Calculated properties

Crystal; Space group; Method; Result
Cs2ScTlCl6; Fm-3m; MACE-MPA-0 (machine-learned potential); unit cell volume (Z = 4) 1417 Å³
Ca3PBr3; Pm-3m; r2SCAN; unit cell volume (Z = 1) 202.5 Å³
GaAl4As5; Cm; PBEsol; "volume of the unit cell 459.6 Å³; number of formula units Z 2"
Zr3SiO8; I-42m; r2SCAN; "unit cell volume 257.8 Å³; number of atoms in the cell 24"
Cs2Li2HfSe4; C222; vdW-DF2; unit-cell volume (Z = 2) 610.1 Å³
MoSeTe; P-3m1; PBE+D2; "unit-cell volume 137.0 Å³; number of atoms in the cell 6; volume per atom 22.83 Å³"
BaCaPCl; R3m; r2SCAN+rVV10; unit cell volume (hexagonal axes, 12 atoms) 357.6 Å³
ordered Mg0.5Zn0.5O; I41/amd; r2SCAN; "unit cell volume 152.2 Å³; number of atoms in the cell 16; volume per atom 9.514 Å³"